## BaSnO3 (R-3), at 20 GPa
HSE06 hybrid DFT results
a: 5.520 angstrom
unit cell dimension c: 15.60 angstrom
crystal density: 7.359 g cm⁻³
⟨dNN⟩: 2.105 angstrom
shortest Ba–X distance (X in the first shell): 2.487 angstrom
longest Ba bond length in the first coordination shell: 2.627 angstrom
experiment: BaSnO3 (Pm-3m) at ambient pressure: density = 7.24 g/cm³

## K2BaP2O7 (R32)
r2SCAN meta-GGA results
formation enthalpy: -2.64 eV/atom

## CaNiGe2 (Cmcm)
r2SCAN meta-GGA results
absorptive part of the interband relative permittivity at 3 eV: 11
absorptive part of the interband relative permittivity at 5 eV: 7.6

## Y2Ir3PtSi4 (P-4m2)
r2SCAN meta-GGA results
CIELAB lightness L*: 76
CIELAB a*: 0.00
colour coordinate b*: 11
CIELAB chroma C*: 11

## TiAl3-type Pd3In (I4/mmm), at 600 K
r2SCAN meta-GGA results
remark: metallic, and in good metals electrons carry most of the heat; by r2SCAN, their part is 170 W/(m K) at 300 K; the lattice part leaves out scattering by electrons, so may be too high
intragrain lattice thermal conductivity along a for a grain size of 100 nm: 2.4 W m⁻¹ K⁻¹
single-grain lattice thermal conductivity κl (b axis, 100 nm grain): 2.4 W m⁻¹ K⁻¹
κL along c in a single 100 nm grain: 3.2 W m⁻¹ K⁻¹

## Ti2CrAg (P4/mmm)
r2SCAN meta-GGA results
magnetic moment at the Ti site: -0.59 μ_B
magnetic moment at the Cr site: 2.35 μ_B

## Ba2Pt6GaSi (R-3m)
r2SCAN meta-GGA results
real part ε1 of the complex permittivity for 633 nm light: 2.5
optical dielectric constant (imaginary part, 633 nm): 18

## C12H23N2P (Cmc2_1)
r2SCAN+rVV10 results
calculated minimum direct energy gap: 3.79 eV

## MgO (Fm-3m), N on O's site next to interstitial H
r2SCAN meta-GGA results
metastable E(−1/−2) - E_VBM: 4.18 eV

## Li4Ca3Si2N6 (C2/m)
r2SCAN meta-GGA results
conduction-band effective mass: 0.72 mₑ

## LiMn2O3 (P-1)
r2SCAN+U results
largest atomic magnetic moment: 4.09 μ_B
Js: 0.00 T
energy of the lowest non-ferromagnetic order relative to the ferromagnetic state: -35.3 meV per magnetic atom

## cubic LiCl (100) grown on A-type Nd2O3 (01-11)
r2SCAN+rVV10 results
separation work: 0.782 J m-2
shortest interatomic distance across the interface: 1.85 angstrom
interface dipole: 0.0149 eV